First-principles data

* Mn1 Na1 Sb1 in P4/nmm: DFT (PBE) (remark: not the ground state) conventional cell volume 146.4 Å³, number of atoms in the cell 6, volume per atom 24.40 Å³
* RuCu5Al4 in P3m1: HSE06 hybrid DFT conventional cell volume (10 atoms) 137.1 Å³
* C3 Nb1 Ta1 Ti2 in R3m: HSE06 hybrid DFT conventional cell volume (hexagonal axes, Z = 3) 248.1 Å³
* Sr2RuTaO6 in P4/mmm: DFT (PBE) conventional cell volume (10 atoms) 129.9 Å³
* Nb1 Zr6 in R-3: r2SCAN meta-GGA conventional cell volume (hexagonal axes) 469.5 Å³, number of formula units Z 3
* Au1 Pd1 in P4/nmm: PET-OMAD-S (machine-learned potential) conventional cell volume (Z = 2) 62.84 Å³
* LiTl2FeCl6 in Fm-3m: r2SCAN+U+rVV10 conventional cell volume 933.2 Å³, number of formula units Z 4
* BeCd3S2Se2 in R3m: OFR2 conventional cell volume (hexagonal axes) 568.5 Å³, number of formula units Z 3
* Nb3Mo2Ru in Cmmm: r2SCAN meta-GGA conventional cell volume (24 atoms) 393.1 Å³
* Ag1 Ba2 Si1 in R3m: MS-B86bl conventional cell volume (hexagonal axes, Z = 3) 502.8 Å³, volume per atom 41.90 Å³
* In3Se4 in R-3m: r2SCAN+D3(BJ) conventional cell volume (hexagonal axes, 21 atoms) 529.1 Å³
* Co3 Ni4 Sn4 in P3m1: DFT (PBEsol) conventional cell volume 154.7 Å³, number of formula units Z 1
* Co1 Ni5 Sn2 in Amm2: r2SCAN meta-GGA conventional cell volume 202.6 Å³, number of formula units Z 2
* Ba1 Ni1 Sn3 in I4mm: r2SCAN meta-GGA conventional cell volume (Z = 2) 256.1 Å³
* CsCl-type thallium monoiodide in Pm-3m: PBE+SOC conventional cell volume (Z = 1) 77.91 Å³
* Ag1 Ba1 Sn1 in P4/nmm: PET-OMat-S (machine-learned potential) conventional cell volume (6 atoms) 194.6 Å³